First-principles data

| Formula | Symmetry | Functional | Undoped conductivity over relaxation time (best conducting, 600 K) [×10¹⁸ per Ω m s] | Undoped conductivity over relaxation time (best conducting, 900 K) [×10¹⁸ per Ω m s] | Undoped conductivity over relaxation time (second, 600 K) [×10¹⁸ per Ω m s] | Undoped conductivity over relaxation time (second, 900 K) [×10¹⁸ per Ω m s] | Undoped conductivity over relaxation time (third, 600 K) [×10¹⁸ per Ω m s] | Undoped conductivity over relaxation time (third, 900 K) [×10¹⁸ per Ω m s] |
|---|---|---|---|---|---|---|---|---|
| monoclinic Y4N2Te2Se | C2/m | HSE06 with spin–orbit coupling | 0.00091 | 0.049 | 0.00012 | 0.0058 | 5.8e-05 | 0.0030 |